DFT results

GeP2S6 (#146) was studied in r2SCAN+rVV10, where its energy separation between the two highest valence bands equals 0.03 eV.

Within r2SCAN+rVV10, LaTe2O5Br (I4/mmm) is found to have an energy separation between the two highest valence bands of 0.01 eV.

Within r2SCAN+rVV10, C14H12N2O5S (#4) is found to have an energy separation between the two highest valence bands of 0.00 eV.

KSe2Br4 (P1) was studied in r2SCAN+rVV10, where its energy separation between the two highest valence bands equals 0.18 eV.

Within r2SCAN, NbSb3(PO4)6 (R3) is found to have an energy separation between the two highest valence bands of 1.59 eV.

WMo3Se4S4 (P3m1) was studied in r2SCAN+rVV10, where its energy separation between the two highest valence bands equals 0.07 eV.

Within r2SCAN+rVV10, Ba2CaS2I2 (#139) is found to have an energy separation between the two highest valence bands of 0.00 eV.

ErYO2(CN2) (#156) was studied in r2SCAN, where its energy separation between the two highest valence bands equals 0.00 eV.